Within MACE-MPA-0+D3(BJ) (machine-learned potential), orthorhombic NaC (Immm, No. 71) is found to have a unit cell volume (8 atoms) of 137.6 Å³.

Within MACE-MPA-0 (machine-learned potential), HfV2C2Si (P3m1) is found to have a unit cell volume (Z = 1) of 72.29 Å³.

tetragonal Ta2NbC3 (I4/mmm, No. 139) was studied in PBEsol, where its unit cell volume equals 131.8 Å³ and its number of atoms in the cell equals 12.

cubic Ca6Sn2O (Fm-3m, No. 225) was studied in r2SCAN+rVV10, where its unit cell volume (36 atoms) equals 938.2 Å³ and its volume per atom equals 26.06 Å³.

Within r2SCAN, orthorhombic ordered Hf0.5Zr0.5V2 (F222, No. 22) is found to have a unit cell volume of 408.7 Å³, a number of atoms in the cell of 24 and a volume per atom of 17.03 Å³.

orthorhombic ordered ThSi0.5Ge0.5Se (Immm, No. 71) was studied in MACE-MPA-0 (machine-learned potential), where its unit cell volume (12 atoms) equals 285.4 Å³.

tetragonal Zr2As3Se (P4mm, No. 99) was studied in r2SCAN, where its unit cell volume (Z = 1) equals 117.1 Å³ and its volume per atom equals 19.51 Å³.

tetragonal AgCuZnSnSe4 (I-4, No. 82) was studied in LDA, where its unit cell volume (Z = 2) equals 376.0 Å³.

Within r2SCAN, monoclinic NiCuP4 (P2/m, No. 10) is found to have a unit cell volume (Z = 1) of 87.06 Å³.

Within MACE-MPA-0 (machine-learned potential), CaCdZn6S8 (P-42m) is found to have a unit cell volume of 354.7 Å³ and a number of formula units Z of 1.

rhombohedral NiGeO3 (R-3, No. 148) was studied in r2SCAN, where its unit cell volume (hexagonal axes) equals 287.7 Å³ and its number of atoms in the cell equals 30.

Within r2SCAN+rVV10, monoclinic MnAsS4 (C2/m, No. 12) is found to have a unit cell volume (12 atoms) of 230.9 Å³.

Within PBEsol, trigonal In2CF2 (P-3m1, No. 164) is found to have a unit cell volume (5 atoms) of 65.47 Å³ and a volume per atom of 13.09 Å³.

Within r2SCAN, LaFeNi3Cu (P-6m2) is found to have a unit cell volume (6 atoms) of 88.02 Å³ and a volume per atom of 14.67 Å³.

tetragonal Y2S2Te (I41md, No. 109) was studied in revTPSS, where its unit cell volume equals 747.3 Å³ and its number of atoms in the cell equals 20.

HfZr2TiO8 (I-4) was studied in WC, where its unit cell volume equals 261.9 Å³ and its number of formula units Z equals 2.